{"compound": "K₂WS₄", "space_group": "Pnma, #62", "method": "HSE06+D3", "calculated min. direct gap [eV]": 2.54, "calculated band gap including spin-orbit coupling [eV]": 2.54, "mass density [g/cc]": 3.49, "energy relative to competing phases [meV atom⁻¹]": 7}